tetragonal Ni6TiSi [P4/mmm, No. 123] / DFT-r2SCAN / net spin moment 0.0 μ_B/atom
monoclinic MgCaK2Br6 [P21/c, No. 14] / r²SCAN+rVV10 / Vzz at the K nucleus -0.68 ×10²¹ V/m² / EFG asymmetry parameter η at the K site 0.04 / unsigned quadrupole coupling constant (QCC) of K 0.996 MHz / position of the highest-frequency peak in the potassium NQR spectrum 0.498 MHz / Vzz at the Ca nucleus 0.31 ×10²¹ V/m² / EFG asymmetry parameter η at the Ca site 0.17
tetragonal IrW4Ta5 [P4/mmm, No. 123] / DFT-r2SCAN / Drude plasma frequency 5.03 eV / vF,rms 5.57 ×10⁵ m/s / ρλ 12.3 ×10⁻¹⁶ Ω m² / minimum unscreened plasma frequency 4.26 eV / maximum Drude plasma frequency 5.37 eV / resistivity scaling figure of merit ρλ for the best axis 10.7 ×10⁻¹⁶ Ω m²
monoclinic BaO6 [C2/c, No. 15] / r²SCAN shifted to the HSE06 gap / static refractive index n(0) 2.73 / ε∞ 7.43 / index of refraction at 589 nm 1.18 / zero-frequency electronic birefringence Δn(0) 1.707 / Δn(589 nm) 0.563 / energy at which direct absorption first reaches 1 per micrometre 0.67 eV
NaPdGaO4 [Imma] / DFT-r2SCAN / electron mass parallel to the c-axis 0.66 m_0 / conduction-band effective mass along a 0.87 m_0 / electron m* (∥ b) 0.92 m_0
triclinic NaAuI4O12 [P1, No. 1], Na-site vacancy (VNa) / r²SCAN with HSE06 band edges / E(0/−) - E_VBM 1.07 eV / E_CBM - E(0/−) 2.52 eV
monoclinic Fe2Cu3MnGe6 [C2/m, No. 12] / DFT-r2SCAN / average distance from Mn to its 10 nearest neighbors 2.519 angstrom / average distance from Cu to its 10 nearest neighbors 2.540 angstrom
Ni6CuAgAl4 [I4/mmm] / DFT-PBEsol / density of states within about 0.4 eV of the Fermi energy 0.491 states/eV per atom / Voigt–Reuss–Hill shear modulus 51.82 GPa / Young's modulus (Voigt–Reuss–Hill average) 141.4 GPa / C11 290.3 GPa / C12 61.40 GPa / C13 167.3 GPa
L21 InNi2U / DFT-r2SCAN / net spin moment 0.0 μ_B/atom
orthorhombic NbZr2B4 [Immm, No. 71] / DFT-r2SCAN / crystal density 6.534 g/cm3 / average distance from each atom to its closest neighbor 2.104 angstrom / length of lattice vector a 3.166 angstrom / unit-cell parameter b 3.449 angstrom / c-axis lattice parameter 14.83 angstrom / average distance from the Zr site to its 7 nearest neighbors 2.557 angstrom
tetragonal Ru2CaAsP [I4mm, No. 107] / DFT-r2SCAN (remark: metallic, and in good metals electrons carry most of the heat) / B/G ratio 1.50 / compressional wave velocity 5.39 km/s / transverse elastic wave velocity vt 3.20 km/s / average sound velocity 3.55 km/s / characteristic Debye temperature Θ 410 K / glass limit of κ_lat 0.99 W/m-K
cubic BAs / r²SCAN0 / Γ-point TO mode frequency 729 cm^-1; vs observed: zone-centre TO phonon = 704 cm⁻¹ (zincblende, 11B-dominated mode in natural-isotope BAs, no LO-TO splitting observed, Raman spectroscopy)